Within TM, Cr1 Ir1 (space group #51) is found to have a DOS within ~0.4 eV of EF of 0.933 states/eV per atom.
Sc4Ru2LiCu (space group P4/mmm) (1 + 1 superlattice) was studied in r²SCAN, where its ρ equals 5.551 g/cc, its average nearest-neighbor distance ⟨dNN⟩ equals 2.792 Å, its a-axis lattice constant equals 4.574 Å, its lattice parameter c equals 6.470 Å, its mean nearest-neighbour (NN) distance of copper for a coordination number of 8 equals 2.783 Å and its mean nearest-neighbour (NN) distance of lithium for a coordination number of 8 equals 2.819 Å.
Within r2SCAN+rVV10, C14H17F2NO4 (space group P-1) is found to have a V/N of 8 Å3/atom.
Au1 In3 (space group #59) was studied in r²SCAN, where its V/N equals 24 Å3/atom.